Calculated properties

With BEEF-vdW, we obtain for BaMg2Cu2 (space group I4/mmm) a volume of the unit cell of 245.4 Å³ and a number of atoms in the cell of 10. With r2SCAN+rVV10, we obtain for rock-salt PbSe (space group Fm-3m) a unit cell volume of 231.4 Å³, a number of formula units Z of 4 and a volume per atom of 28.93 Å³.